Calculated properties

We ran GGA-PBEsol on gold bismuth selenide (Au<sub>2</sub>BiSe) (R-3m, No. 166) and found that its lowest optical phonon frequency at Γ (imaginary shown as negative) is 33.13 1/cm.
When iron palladium telluride (FePdTe<sub>4</sub>) (P2/m, No. 10) is calculated with r2SCAN+rVV10 (remark: metallic, and in good metals electrons carry most of the heat), the K/G is 2.24, the longitudinal speed of sound is 3.21 km/s, the sound velocity v<sub>T</sub> (shear mode) is 1.70 km/s, the average sound speed v<sub>avg</sub> is 1.90 km/s, the Debye temp. is 194 K and the κ<sub>L</sub>,min is 0.43 W/m·K.
We ran HSE06, with r2SCAN's spin-orbit correction on Pb2MgUO6 (P21/c) and found that its theoretical bandgap of the photodiode absorber is 2.59 eV.
We ran HSE on the (010) surface of K<sub>3</sub>OCl (Pnma, No. 62) (top layer K, then O, from the bulk band edges) and found that its surface ionization energy is 3.03 eV.
When BeZnGe<sub>2</sub>P<sub>2</sub>As<sub>2</sub> (P1, No. 1) is calculated with HSEsol+SOC, the B<sub>0</sub> is 85 GPa.
We ran r2SCAN+U on sodium calcium cobalt fluoride (Na<sub>2</sub>CaCoF<sub>6</sub>) (P2<sub>1</sub>/c, No. 14) and found that its E_above_hull is 43 meV/atom and its density ρ is 3.33 g/cc.
We ran r2SCAN+rVV10 on PtIn<sub>2</sub>(111)/Cu(111), coincidence cell 2 and found that its ideal work of separation is 2.14 J/m2, its shortest film–substrate distance is 2.47 Å and its CPD is -0.700 eV.
When the Hf-Cr-Ga compound HfCr<sub>2</sub>Ga<sub>4</sub> (I4/mmm, No. 139) is calculated with r2SCAN + SOC, the orbital magnetic moment of chromium with spins along the a axis is -0.010 μB.
We ran HSE on a germanium-on-lanthanum substitution next to a hafnium-on-lanthanum substitution (Ge<sub>La</sub>–Hf<sub>La</sub>) in A-type lanthanum oxide (remark: the host may rearrange around Ge_La–Hf_La(0)) and found that its binding energy of the complex (positive if bound) for Ge<sub>La</sub><sup>-1</sup> + Hf<sub>La</sub><sup>+1</sup> → (Ge<sub>La</sub>-Hf<sub>La</sub>)<sup>0</sup> is 0.52 eV.
When Hf<sub>2</sub>BTe (R-3m, No. 166) is calculated with r²SCAN, the unscreened plasma frequency is 4.21 eV, the root-mean-square Fermi velocity is 5.78 ×10⁵ m/s, the λ × ρ<sub>0</sub> is 16.4 ×10⁻¹⁶ Ω m², the ω<sub>p</sub>,min is 1.62 eV, the maximum Drude plasma frequency is 5.02 eV and the ρλ product along the best axis is 11.4 ×10⁻¹⁶ Ω m².
We ran HSE06+D3 on calcium cadmium oxide (Ca<sub>3</sub>CdO<sub>4</sub>) (Cmmm, No. 65) and found that its V/N is 13.1 Å³/atom.
We ran r2SCAN+SOC on a neutral silver vacancy (V<sub>Ag</sub>) (site 6 of 7) in Ag-Ga-Sn compound Ag<sub>14</sub>GaSn (Amm2, No. 38) (32-atom cell) and found that its near-Fermi-level density of states (DOS, window half-width ≈ 0.4 eV) is 0.275 states/eV per atom.
When Ca<sub>2</sub>CuAgCoO<sub>2</sub>S<sub>2</sub> (I-4m2, No. 119) is calculated with GGA-PBEsol, the density ρ is 5.197 g/cc, the mean nearest-neighbor separation is 2.309 Å, the average bond length from Cu to its 8 closest atoms is 2.612 Å and the average bond length from Ag to its 8 closest atoms is 2.612 Å.
When magnesium beryllium tin antimonide (MgBeSn<sub>2</sub>Sb<sub>4</sub>) (I-4, No. 82) is calculated with r2SCAN+rVV10, the ΔH<sub>f</sub> is -0.09 eV atom⁻¹.
When In<sub>2</sub>(TeO<sub>3</sub>)<sub>3</sub> (Pnma, No. 62) is calculated with r2SCAN + SOC, the VB spin splitting is 0.00 meV, the coefficient α of the SOC-induced valence-band spin splitting is 0.00 eV Å, the spin-orbit-induced spin splitting in the conduction band is 0.00 meV and the conduction-band spin-splitting coefficient α is 0.00 eV Å.
We ran r²SCAN on the (100) surface of CuHg2BS4 (I-4) (ending in S over S, from the bulk band edges) and found that its surface ionization energy is 4.91 eV.